DFT results

[r2SCAN] Sc4GeTe3(201) surface (space group Cmmm), outermost layer Sc, subsurface Sc2GeTe3: isotropic part of the surface stress tensor (positive for tension) = 1.5 N/m
[r2SCAN] Fe5Ge(10-11) surface (space group P-3m1), outermost layer half a layer of Fe, subsurface Fe2Ge: isotropic part of the surface stress tensor (positive for tension) = 2.3 N/m
[r2SCAN] CaScIrO6(10-10) surface (space group P-31c), outermost layer Sc (out of ScIrO2), subsurface 2 O, IrO2 (out of ScIrO2) and 2 O: isotropic part of the surface stress tensor (positive for tension) = 0.0 N/m
[r2SCAN] NdNiAl4 (space group Cmcm), (010) surface, ending in half a plane of Al over Al: isotropic part of the surface stress tensor (positive for tension) = 0.0 N/m
[r2SCAN] CeCo3B2 (space group P6/mmm), (10-11) surface, ending in half a plane of Co over B: isotropic part of the surface stress tensor (positive for tension) = 2.8 N/m
[r2SCAN] La3Co2Ga3 (space group C2/m), (20-1) surface, ending in half a plane of La over LaGa: isotropic part of the surface stress tensor (positive for tension) = 0.6 N/m
[r2SCAN] FePt2Cu (space group P4/mmm), (111) surface, ending in FePt2Cu over FePt2Cu: isotropic part of the surface stress tensor (positive for tension) = 3.0 N/m
[r2SCAN] BaAg6F12(0001) surface (space group R-3m), outermost layer BaAg6F12, subsurface BaAg6F12: isotropic part of the surface stress tensor (positive for tension) = 0.8 N/m
[r2SCAN] LaRh2ZnSi(101) surface (space group P4/nmm), outermost layer half a layer of La, subsurface RhZn: isotropic part of the surface stress tensor (positive for tension) = 1.5 N/m
[r2SCAN] LaPd4Pt2(101) surface (space group I4/mmm), outermost layer 2 Pd, subsurface Pt: isotropic part of the surface stress tensor (positive for tension) = 1.8 N/m
[r2SCAN] Ca2NiZn(10-1) surface (space group P21/m), outermost layer 2 Ca, subsurface Zn: isotropic part of the surface stress tensor (positive for tension) = 0.5 N/m
[r2SCAN] Mo6SbS8(01-12) surface (space group R-3), outermost layer S, subsurface half a layer of S and Mo: isotropic part of the surface stress tensor (positive for tension) = -0.2 N/m
[r2SCAN] BiZnF6 (space group P-31c), (10-10) surface, ending in ZnF2 over 2 F: isotropic part of the surface stress tensor (positive for tension) = -0.7 N/m
[r2SCAN] LaMg2Al9(10-11) surface (space group R-3m), outermost layer half a layer of La, subsurface Al: isotropic part of the surface stress tensor (positive for tension) = 0.8 N/m
[r2SCAN] orthorhombic BaCu2S2(210) surface, outermost layer Cu, subsurface Cu and Ba: isotropic part of the surface stress tensor (positive for tension) = 0.1 N/m
[r2SCAN] NaPb2IO6(001) surface (space group P21/c), outermost layer Pb, subsurface O: isotropic part of the surface stress tensor (positive for tension) = 0.8 N/m